DFT results

We ran r2SCAN+rVV10 on D03 Fe₃Si (111) on top of InSe (0001) [P6₃/mmc] and found that its closest atomic contact across the interface is 2.37 Å and its interfacial dipole is -1.19 eV. When tetragonal Ni₅CuGa₄ (No. 123) is calculated with r2SCAN, the enthalpy of formation is -0.30 eV per atom.